First-principles data

According to r2SCAN, Ba2BiTaO6 [C2/m] (+1% biaxial strain in the (100) plane) has a min. optical phonon freq. at Γ (imag. as negative) of 44.99 1/cm, a ⟨ε∞⟩ of 5.145 and a n∞ (orientational average) of 2.268.

According to r2SCAN+U, BaNiF₄ [Cmc2₁, orthorhombic] has a max. phonon frequency of 522 1/cm, a highest Γ-point LO phonon wavenumber of 522 1/cm, a phonon band center of 233 1/cm, a Debye characteristic temperature from the first moment of the phonon spectrum of 446 K, a maximum phonon gap of 0 1/cm and a zero-point energy of 43.3 meV per atom.

According to r2SCAN, ScZr₅N₄ [C2/m, monoclinic] has a net magnetization of 0.00 μB/atom.

At the r2SCAN level, Nb3Fe8Rh [P3m1] shows a Nb 4d projected DOS at the Fermi level (states/eV per Nb atom) of 1.53, a Fe 3d projected DOS at the Fermi level (states/eV per Fe atom) of 0.75 and a Rh 4d projected DOS at the Fermi level (states/eV per Rh atom) of 0.76.

At the r2SCAN level, Mg₁₄CdZnO₁₆ [Pmmm, orthorhombic] shows a bulk-to-shear modulus ratio of 1.40, a vl of 8.82 km/s, a shear sound velocity of 5.34 km/s, a Debye sound velocity vD of 5.90 km/s, a Debye characteristic temperature of 826 K and a κ_min of 2.4 W/mK.

At the r2SCAN level, Mg₄Ge₃Se₅Te₂ [R3m, rhombohedral] shows a mass density of 5.014 g/cm^3, an average nearest-neighbor distance ⟨dNN⟩ of 2.811 Å, a cell parameter a of 4.016 Å, a lattice constant c of 68.67 Å and a mean bond length between the Ge site and its 6 nearest neighbours of 2.875 Å.

According to HSE06, the Vac_B defect in h-BN (remark: further charges may be stable; The perfect crystal gains by a distortion that a defect or a carrier set off in another calculation, so it is probably unstable at 0 K, and these numbers are for the undistorted form) has a double donor level (+2/+1) above Ev of 0.09 eV, a double donor level (+2/+1) below Ec of 4.78 eV, a transition level (+1/-1) above Ev of 1.65 eV, a transition level (+1/-1) below Ec of 3.22 eV, a double acceptor level (-1/-2) above Ev of 4.44 eV and a double acceptor level (-1/-2) below Ec of 0.44 eV.

According to r2SCAN, In₂Ga₂N₃As(010) surface [Cm, monoclinic] (film thickness 3.4 Å) has a surface ionization potential of 5.58 eV.

At the r2SCAN+rVV10 level, NiScGa₂S₅ [R3m, rhombohedral] shows a max. atomic moment of 0.94 μB, a μ_0M_s of 0.07 T, a modulus of the electron spin polarization P(EF) of 41 % and a magnetic energy difference ΔE = E_other − EFM (lowest-energy other order) of 7 meV per magnetic atom.

According to r2SCAN+rVV10, CsNaPdSb₂ [Cmcm, orthorhombic] has a hole effective mass along the c axis of 0.35 mₑ, an effective hole mass parallel to b of 1.6 mₑ and a hole effective mass along [100] of 2.5 mₑ.

At the PET-MAD-S 1.6 (machine-learned potential) level, NiPdAg₂O₄ [P2/m, monoclinic] ((001) plane strained biaxially by +1%) shows an average volume per atom of 12.6 Å³/atom.

According to r2SCAN+rVV10, the SrHfO₃(001) (orthorhombic perovskite type)/Co(0001) interface has an interface spacing of 1.83 Å.

According to r2SCAN, AlGaAs₂(110) covered by TiSi has an areal energy density of the interface of 1.15 J/m2.

According to r2SCAN, WCoB [P2₁/m, monoclinic] has a DOS(EF) (with SOC) of 0.45 per eV per atom and a spin-orbit-corrected cohesive energy E_coh of 6.45 eV/atom.

According to r2SCAN, K₂Ge₄O₇ [P3̄m1, trigonal] has a convex hull distance ΔE_hull of 0.0 meV per atom, a cohesive energy of 4.65 eV/atom and a mass density of 3.79 g/cm^3.

At the r2SCAN level, NbPtGa [P63/mmc] shows a worst-axis ρ0λ of 16.3 ×10⁻¹⁶ Ω m².

At the r2SCAN+U level, Cs₂Rb₃PuO₆ [C2/m, monoclinic] shows a Pu-site μ_spin magnitude (incl. SOC) of 1.19 μB and a total spin magnetic moment with spin-orbit coupling of 0.97 μB per formula unit.

At the HSE06 level, the Y_Zr-Y_Zr complex in monoclinic ZrO₂ [P2₁/c, monoclinic] (remark: the host may rearrange around Y_Zr–Y_Zr(+2); the host may rearrange around Y_Zr(+1)) shows a complex binding energy (> 0 is attractive) for Fermi level at the host's own trapped hole's level of 1.22 eV.

According to r2SCAN, TmHg [Pm3̄m, cubic] has an E_form of -0.58 eV/atom.

At the r2SCAN+U+rVV10 level, Zn2CoCl6 [C2/c] shows a convex hull distance ΔE_hull of 39 meV per atom and a mass density of 3.03 g/cm^3.

According to PBEsol, CGe₂Si₅ [I4̄2m, tetragonal] ([110], [001] shear strain component = +0.75%) has a min. optical phonon freq. at Γ (imag. as negative) of 136.2 1/cm.

At the HSE06 level, KB₃S₅ [P1, triclinic] shows a calculated electronic band gap of 3.58 eV.

At the r2SCAN+rVV10 level, tetragonal Co₂B(101)/orthorhombic CsO(011) shows a d_min (film–substrate) of 3.37 Å and a potential step due to the interface dipole of 2.83 eV.

At the r2SCAN+rVV10 level, C₂H₈Ag₂ClN₅O₃S₂ [P1̄, triclinic] shows a modulus of rigidity of 7.3 GPa, a modulus of elasticity of 19.5 GPa, a Poisson's ratio of 0.34, a mass density of 2.87 g/cm^3, a bulk modulus under hydrostatic loading of 17.5 GPa and a universal anisotropic index of 2.5.

According to r2SCAN, Y₂OS₂ [P2₁/c, monoclinic] has a second-order elastic constant C11 of 150 GPa, a second-order elastic constant C12 of 68.3 GPa, a second-order elastic constant C13 of 56.2 GPa, a second-order elastic constant C22 of 162 GPa, a second-order elastic constant C23 of 81.0 GPa and a second-order elastic constant C33 of 156 GPa.

According to r2SCAN+rVV10, Be3P2Se2 [I41/amd] has a net magnetization of 0.00 μB/atom.

At the HSE06 level, Ba4N2ICl [R-3m] shows a calculated minimum direct band gap of 1.90 eV, a calculated band-gap energy (incl. SOC) of 1.89 eV and a calculated smallest direct gap including spin–orbit coupling (SOC) of 1.89 eV.

At the MACE-MPA-0 (machine-learned potential) level, Ti₆ZnAs₂ [P6̄2m, hexagonal] shows a B0 of 155 GPa.

At the r2SCAN with HSE06 band edges level, the Oᵢ defect in Aurivillius-phase Bi₂W₂O₉ [Pbcn, orthorhombic] (at the chemical potential limit most favorable to the defect) (remark: further charges may be stable) shows a defect formation energy E^f for a mid-gap Fermi level of 2.75 eV.

At the r2SCAN+rVV10 level, Cs₃Ag₂PdBr₉ [P3̄m1, trigonal] shows a free-carrier plasma energy without interband screening of 1.62 eV, an energy of the lowest plasmon mode of 2.25 eV, an optical transparency window width ΔE above the plasmon of 0.00 eV, a localised surface plasmon Q factor (−ε1/ε2) for 633 nm light of 0.47, a solar absorptivity of the opaque material of 65 % and a luminous transmittance of a 10 nm thick film of 81 %.

According to r2SCAN, CaAu₁₁Sn [C2/m, monoclinic] has a worst-axis ρ0λ of 20.5 ×10⁻¹⁶ Ω m².

According to HISS, the Siᵢ× defect in IrPtSi [F4̄3m, cubic] (simulation box of 48 atoms) has a N(E) within ~0.4 eV of EF of 0.188 states/eV per atom.